Calculated properties

When valence-band holes in Ba4PtO6 [#167] is calculated with r²SCAN + SOC, the Seebeck coefficient at 300 K (doping 1e+18 per cm³) is 608 μV/K, the Seebeck coefficient at 300 K (doping 1e+19 per cm³) is 411 μV/K, the Seebeck coefficient at 300 K (doping 1e+20 per cm³) is 224 μV/K and the Seebeck coefficient at 300 K (doping 1e+21 per cm³) is 82 μV/K. We ran r²SCAN on a (11-1)-oriented CaCuP4O12 surface [#15] (terminated by O (out of PO) over half a layer of P, 3 O, P (out of PO) and O, from the bulk band edges) and found that its surface ionization energy is 8.19 eV. When BaHgF6 [R-3m] is calculated with r²SCAN, the energy above hull is 0.0 meV/atom, the cohesive energy is 3.22 eV/atom, the density is 6.03 g/cm³ and the formation energy with spin-orbit coupling is -2.260 eV/atom. We ran r²SCAN + SOC on LaBiOS2 [P4/nmm] (remark: The undoped crystal's own electrons and holes change the coefficient by 10 μV/K or more up to 10¹⁸ per cm³ at 600 K and up to 10¹⁹ at 900 K, and the second set's often at heavier doping and lower temperature too. Those values, of which some even have their sign reversed, hang on the gap, and on giving electrons and holes the same relaxation time. r2SCAN usually makes a gap too narrow. HSE06 gives these bands a gap of 0.68 eV) and found that its undoped conductivity over relaxation time (300 K) is 0.00065 ×10¹⁸ per Ω m s, its undoped conductivity over relaxation time (600 K) is 0.15 ×10¹⁸ per Ω m s and its undoped conductivity over relaxation time (900 K) is 1.1 ×10¹⁸ per Ω m s.